Computed values

We ran HSE06 hybrid DFT on titanium vanadium carbide (Ti2V3C4) [No. 12] and found that its unit cell volume is 180.7 Å³, its number of formula units Z is 2 and its volume per atom is 10.04 Å³. We ran r2SCAN+U on strontium calcium copper oxide (SrCa15Cu16O32) [No. 139] and found that its volume of the unit cell is 1508 Å³ and its number of formula units Z is 2. We ran r2SCAN meta-GGA on SrGaAlS4 [P4/nbm] and found that its conventional cell volume (14 atoms) is 333.2 Å³. We ran r2SCAN meta-GGA on SnGeBiSb3Te8 [Pm] and found that its volume of the conventional unit cell (Z = 1) is 455.1 Å³. When cesium telluride (CsTe) [No. 55] is calculated with PET-OMAD-S (machine-learned potential), the volume of the conventional unit cell is 339.8 Å³ and the number of atoms in the cell is 8. When alpha-Ga4GeO8 [No. 12] is calculated with DFT (PBE), the volume of the unit cell is 298.1 Å³ and the number of formula units Z is 2. When lead niobium sulfide (PbNbS3) [No. 221] is calculated with r2SCAN meta-GGA, the cell volume V is 112.7 Å³ and the number of formula units Z is 1. We ran r2SCAN meta-GGA on CaIn4 [I4/mmm] and found that its volume of the conventional unit cell (Z = 2) is 282.9 Å³. When C8H7N9O8 [P-1] is calculated with r2SCAN+rVV10, the volume of the conventional unit cell (Z = 2) is 647.0 Å³. We ran r2SCAN+D4 on UO2Br2 [No. 65] and found that its conventional cell volume is 257.7 Å³ and its number of atoms in the cell is 10. When Heusler AgAuZn2 is calculated with r2SCAN meta-GGA, the unit-cell volume is 248.3 Å³ and the number of atoms in the cell is 16. When the Zr-Fe-Ga compound Zr2Fe3Ga [No. 194] is calculated with PET-OMat-S (machine-learned potential), the unit cell volume (12 atoms) is 178.3 Å³. We ran r2SCAN meta-GGA on the Ag-Al compound Ag4Al [No. 65] and found that its volume of the conventional unit cell (10 atoms) is 183.4 Å³. When Ag2Sb2MnSe6 [No. 15] is calculated with MACE-MPA-0 (machine-learned potential), the unit cell volume (Z = 4) is 1095 Å³. When the Sc-Zr compound Sc2Zr [No. 12] is calculated with r2SCAN+rVV10, the volume of the conventional unit cell (12 atoms) is 288.2 Å³. We ran MS-B86bl on the V-Ni-Ir-Pt compound VNiIrPt [No. 47] and found that its volume of the conventional unit cell is 52.42 Å³, its number of formula units Z is 1 and its volume per atom is 13.11 Å³.